Computed values

orthorhombic Y$_6$AlSi$_2$ (No. 71); r²SCAN; second-order elastic constant C$_{11}$: 112 GPa; second-order elastic constant C$_{12}$: 40.9 GPa; second-order elastic constant C$_{13}$: 39.0 GPa; second-order elastic constant C$_{23}$: 44.3 GPa; second-order elastic constant C$_{33}$: 102 GPa
tetragonal Ca$_5$Pd$_2$Sb (No. 140); r²SCAN; second-order elastic constant C$_{11}$: 69.3 GPa; second-order elastic constant C$_{12}$: 29.7 GPa; second-order elastic constant C$_{13}$: 30.5 GPa; second-order elastic constant C$_{33}$: 46.6 GPa; second-order elastic constant C$_{44}$: 24.3 GPa; second-order elastic constant C$_{66}$: 21.3 GPa
monoclinic SrLaMnTaO$_6$ (No. 7); r2SCAN+U and HSE06; second-order elastic constant C$_{44}$: 83.0 GPa; second-order elastic constant C$_{55}$: 74.8 GPa; second-order elastic constant C$_{66}$: 55.7 GPa; second-order elastic constant C$_{15}$: 1.8 GPa; second-order elastic constant C$_{25}$: -4.2 GPa; second-order elastic constant C$_{35}$: 4.6 GPa
monoclinic LaY$_2$In$_3$Te$_6$ (No. 12); r2SCAN+rVV10; second-order elastic constant C$_{44}$: 29.0 GPa; second-order elastic constant C$_{55}$: 29.0 GPa; second-order elastic constant C$_{66}$: 21.3 GPa; second-order elastic constant C$_{15}$: -12.7 GPa; second-order elastic constant C$_{25}$: 12.7 GPa; second-order elastic constant C$_{35}$: 0.1 GPa
Fe(SCN)2 (C2/m); r2SCAN+rVV10; second-order elastic constant C$_{46}$: 1.7 GPa
monoclinic Ag$_2$NiMnO$_4$ (No. 10); r2SCAN+U; second-order elastic constant C$_{44}$: 13.1 GPa; second-order elastic constant C$_{55}$: 13.8 GPa; second-order elastic constant C$_{66}$: 71.9 GPa; second-order elastic constant C$_{15}$: 0.3 GPa; second-order elastic constant C$_{25}$: -1.5 GPa; second-order elastic constant C$_{35}$: -6.2 GPa
triclinic CuSeO$_4$·H$_2$O (No. 2); r²SCAN; second-order elastic constant C$_{45}$: 4.5 GPa; second-order elastic constant C$_{46}$: -6.5 GPa; second-order elastic constant C$_{56}$: -7.3 GPa
orthorhombic CrFeAlB$_2$ (No. 38); r²SCAN; second-order elastic constant C$_{44}$: 162 GPa; second-order elastic constant C$_{55}$: 141 GPa; second-order elastic constant C$_{66}$: 205 GPa
orthorhombic ZrW$_2$O$_8$ (No. 31); r²SCAN; second-order elastic constant C$_{11}$: 127 GPa; second-order elastic constant C$_{12}$: 64.8 GPa; second-order elastic constant C$_{13}$: 49.3 GPa; second-order elastic constant C$_{22}$: 94.2 GPa; second-order elastic constant C$_{23}$: 53.8 GPa; second-order elastic constant C$_{33}$: 138 GPa
triclinic Li$_2$W$_2$O$_7$ (No. 2); r²SCAN; second-order elastic constant C$_{44}$: 32.9 GPa; second-order elastic constant C$_{55}$: 39.1 GPa; second-order elastic constant C$_{66}$: 26.1 GPa; second-order elastic constant C$_{14}$: -0.3 GPa; second-order elastic constant C$_{15}$: 6.8 GPa; second-order elastic constant C$_{16}$: -3.5 GPa
tetragonal V$_5$W$_2$Al (No. 139); r²SCAN; second-order elastic constant C$_{11}$: 328 GPa; second-order elastic constant C$_{12}$: 160 GPa; second-order elastic constant C$_{13}$: 164 GPa; second-order elastic constant C$_{33}$: 330 GPa; second-order elastic constant C$_{44}$: 97.8 GPa; second-order elastic constant C$_{66}$: 103 GPa
tetragonal Zr$_2$TiPd$_4$Sb$_4$ (No. 121); r²SCAN; second-order elastic constant C$_{11}$: 159 GPa; second-order elastic constant C$_{12}$: 90.8 GPa; second-order elastic constant C$_{13}$: 88.6 GPa; second-order elastic constant C$_{33}$: 163 GPa; second-order elastic constant C$_{44}$: 49.6 GPa; second-order elastic constant C$_{66}$: 57.2 GPa